{"formula": "Nb12NiIn3", "sg": "Pmmm", "xc": "DFT-r2SCAN", "orbital-resolved DOS at E_F for Nb 4d (eV⁻¹ per Nb atom)": 1.21, "orbital-resolved DOS at E_F for Ni 3d (eV⁻¹ per Ni atom)": 0.82, "orbital-resolved DOS at E_F for In 5s (eV⁻¹ per In atom)": 0.033, "orbital-resolved DOS at E_F for In 5p (eV⁻¹ per In atom)": 0.29}
{"formula": "orthorhombic ScNi5Ge2", "sg": "Immm", "xc": "DFT-r2SCAN", "orbital-resolved DOS at E_F for Sc 3d (eV⁻¹ per Sc atom)": 0.49, "orbital-resolved DOS at E_F for Ni 3d (eV⁻¹ per Ni atom)": 0.64, "orbital-resolved DOS at E_F for Ge 4s (eV⁻¹ per Ge atom)": 0.033, "orbital-resolved DOS at E_F for Ge 4p (eV⁻¹ per Ge atom)": 0.31}
{"formula": "SrMn2O6", "sg": "P-31m", "xc": "r2SCAN+U", "orbital-resolved DOS at E_F for Sr 4d (eV⁻¹ per Sr atom)": 0.043, "orbital-resolved DOS at E_F for Mn 3d (eV⁻¹ per Mn atom)": 0.41, "orbital-resolved DOS at E_F for O 2p (eV⁻¹ per O atom)": 0.49}
{"formula": "MgIn4Bi3", "sg": "P-1", "xc": "r2SCAN+rVV10", "orbital-resolved DOS at E_F for In 5s (eV⁻¹ per In atom)": 0.13, "orbital-resolved DOS at E_F for In 5p (eV⁻¹ per In atom)": 0.21, "orbital-resolved DOS at E_F for Bi 6s (eV⁻¹ per Bi atom)": 0.034, "orbital-resolved DOS at E_F for Bi 6p (eV⁻¹ per Bi atom)": 0.42}
{"formula": "tetragonal Ca6InGa", "sg": "I4/mmm", "xc": "DFT-r2SCAN", "orbital-resolved DOS at E_F for Ca 3d (eV⁻¹ per Ca atom)": 0.61, "orbital-resolved DOS at E_F for In 5s (eV⁻¹ per In atom)": 0.050, "orbital-resolved DOS at E_F for In 5p (eV⁻¹ per In atom)": 0.58, "orbital-resolved DOS at E_F for Ga 4s (eV⁻¹ per Ga atom)": 0.044, "orbital-resolved DOS at E_F for Ga 4p (eV⁻¹ per Ga atom)": 0.68}
{"formula": "tetragonal VCo2Ni", "sg": "P4/mmm", "xc": "DFT-r2SCAN", "orbital-resolved DOS at E_F for V 3d (eV⁻¹ per V atom)": 0.38, "orbital-resolved DOS at E_F for Co 3d (eV⁻¹ per Co atom)": 0.42, "orbital-resolved DOS at E_F for Ni 3d (eV⁻¹ per Ni atom)": 0.17}
{"formula": "hexagonal YbAgSi", "sg": "P-62m", "xc": "DFT-r2SCAN", "orbital-resolved DOS at E_F for Yb 5d (eV⁻¹ per Yb atom)": 0.46, "orbital-resolved DOS at E_F for Yb 4f (eV⁻¹ per Yb atom)": 3.84, "orbital-resolved DOS at E_F for Ag 4d (eV⁻¹ per Ag atom)": 0.12, "orbital-resolved DOS at E_F for Si 3p (eV⁻¹ per Si atom)": 0.69}
{"formula": "tetragonal LaPt2As2", "sg": "P4/nmm", "xc": "DFT-r2SCAN", "orbital-resolved DOS at E_F for La 5d (eV⁻¹ per La atom)": 0.24, "orbital-resolved DOS at E_F for La 4f (eV⁻¹ per La atom)": 0.068, "orbital-resolved DOS at E_F for Pt 5d (eV⁻¹ per Pt atom)": 0.21, "orbital-resolved DOS at E_F for As 4s (eV⁻¹ per As atom)": 0.026, "orbital-resolved DOS at E_F for As 4p (eV⁻¹ per As atom)": 0.22}